Computed values

FeHC5O4 [C2/m]; r²SCAN; energy above hull 166 meV/atom; cohesive energy 5.86 eV/atom; states at Fermi level 0.05 per eV per atom; unenhanced Sommerfeld coefficient 1.3 mJ/(mol K²); density 2.70 g/cm³
Ca2LaMg5 [I4/mmm]; r²SCAN; energy above hull 51 meV/atom; cohesive energy 2.16 eV/atom; states at Fermi level 0.58 per eV per atom; unenhanced Sommerfeld coefficient 10.96 mJ/(mol K²); density 2.45 g/cm³
InTaSe4 [C2/m]; r2SCAN+rVV10; energy above hull 74 meV/atom; cohesive energy 4.33 eV/atom; states at Fermi level 0.03 per eV per atom; unenhanced Sommerfeld coefficient 0.48 mJ/(mol K²); density 6.77 g/cm³; formation energy with spin-orbit coupling -0.695 eV/atom
Mg4Ag3Al [P4/mmm]; r²SCAN; energy above hull 42 meV/atom; cohesive energy 2.52 eV/atom; states at Fermi level 0.28 per eV per atom; unenhanced Sommerfeld coefficient 5.28 mJ/(mol K²); density 5.09 g/cm³
Y3Cu3Ga8 [Immm]; r²SCAN; energy above hull 35 meV/atom; cohesive energy 3.87 eV/atom; states at Fermi level 0.29 per eV per atom; unenhanced Sommerfeld coefficient 9.5 mJ/(mol K²); density 6.95 g/cm³
Rb3Ag2PdBr9 [P-3m1]; r2SCAN+rVV10; energy above hull 8 meV/atom; cohesive energy 2.85 eV/atom; states at Fermi level 0.22 per eV per atom; unenhanced Sommerfeld coefficient 8.0 mJ/(mol K²); density 4.85 g/cm³
NpPdBi [F-43m]; r2SCAN+rVV10; energy above hull 0.0 meV/atom; cohesive energy 4.69 eV/atom; states at Fermi level 0.04 per eV per atom; unenhanced Sommerfeld coefficient 0.27 mJ/(mol K²); density 11.86 g/cm³; formation energy with spin-orbit coupling -0.640 eV/atom
RbPSe2S [Immm]; r2SCAN+rVV10; isochoric heat capacity (50 K) 54.5 J/(mol K); isochoric heat capacity (100 K) 80.0 J/(mol K); isochoric heat capacity (200 K) 103.0 J/(mol K); isochoric heat capacity (298 K) 112.5 J/(mol K); isochoric heat capacity (600 K) 121.5 J/(mol K); isochoric heat capacity (1000 K) 123.5 J/(mol K)
CrTiWO6 [P42nm]; r2SCAN+U; vibrational entropy (50 K) 6.3 J/(mol K); vibrational entropy (100 K) 27.9 J/(mol K); vibrational entropy (200 K) 88.2 J/(mol K); vibrational entropy (298 K) 145.8 J/(mol K); vibrational entropy (600 K) 277.2 J/(mol K); vibrational entropy (1000 K) 385.2 J/(mol K)
a-Ba0.39Al0.33Si0.18B0.1O0.787N0.405; r2SCAN+rVV10 (remark: a learned potential made the glass); vibrational entropy at 300 K 2.44 k_B per atom; zero-point energy 80.6 meV/atom
Ba4AsSe3 [Pm-3m]; r2SCAN+rVV10; energy above hull 100 meV/atom; cohesive energy 4.53 eV/atom; states at Fermi level 0.29 per eV per atom; unenhanced Sommerfeld coefficient 5.44 mJ/(mol K²); density 4.93 g/cm³
Au9In4 IMC; r²SCAN; volume change on forming from the elements -6.54 %; heat of formation -188.4 kJ/mol; energy above competing phases 29.0 kJ/mol; Young's modulus 58.100 GPa; bulk modulus 112.6 GPa; shear modulus 20.6 GPa
Ni13Ir3 [Amm2]; r²SCAN; energy above hull 27 meV/atom; cohesive energy 5.10 eV/atom; states at Fermi level 1.18 per eV per atom; unenhanced Sommerfeld coefficient 44.5 mJ/(mol K²); density 12.21 g/cm³; formation energy with spin-orbit coupling 0.012 eV/atom
YCu2As2O4Se2 [C2/m]; r²SCAN; energy above hull 82 meV/atom; cohesive energy 4.53 eV/atom; states at Fermi level 0.23 per eV per atom; unenhanced Sommerfeld coefficient 5.9 mJ/(mol K²); density 5.37 g/cm³
YIn2Ga [P4/mmm]; r²SCAN; energy above hull 47 meV/atom; cohesive energy 3.45 eV/atom; states at Fermi level 0.44 per eV per atom; unenhanced Sommerfeld coefficient 4.16 mJ/(mol K²); density 7.06 g/cm³
Sc3CoNi2 [Cmmm]; r²SCAN; energy above hull 2 meV/atom; cohesive energy 4.77 eV/atom; states at Fermi level 0.50 per eV per atom; unenhanced Sommerfeld coefficient 7.02 mJ/(mol K²); density 5.51 g/cm³